DFT results

r2SCAN run on molybdenum diboride (P63/mmc) finished: N(EF) = 0.24 per eV per atom
r2SCAN run on Pt9IrRh2 (P4/mmm) finished: N(EF) = 1.68 per eV per atom
r2SCAN run on Rh4CoSc5 (P4/mmm) finished: N(EF) = 0.26 per eV per atom
r2SCAN run on Ga3Mg9La (C2/m) finished: N(EF) = 0.35 per eV per atom
r2SCAN+rVV10 run on Bi4Pd3CaSr2 (P-4m2) finished: N(EF) = 0.51 per eV per atom
r2SCAN run on IrV9 (C2/m) finished: N(EF) = 1.15 per eV per atom
r2SCAN run on CrMn3Na3S8 (R-3m) finished: N(EF) = 0.31 per eV per atom
r2SCAN run on La2Ni2In (Cmmm) finished: N(EF) = 0.65 per eV per atom
r2SCAN run on Zn2Gd (Imma) finished: N(EF) = 0.70 per eV per atom
r2SCAN+U+rVV10 run on Tl3VBr7 (C2) finished: N(EF) = 0.11 per eV per atom
r2SCAN run on Rh5Gd2B4 (Fmmm) finished: N(EF) = 0.28 per eV per atom
r2SCAN run on Pd5Mn3 (Cmmm) finished: N(EF) = 0.29 per eV per atom
r2SCAN+rVV10 run on MnTaTe2 (Cmce) finished: N(EF) = 0.32 per eV per atom
r2SCAN run on La2Ni4SnGe3 (P-4m2) finished: N(EF) = 0.65 per eV per atom
r2SCAN run on In4Ni15Zr (P4/mmm) finished: N(EF) = 0.69 per eV per atom
r2SCAN run on Ga3Sr2Ba2 (C2/m) finished: N(EF) = 0.59 per eV per atom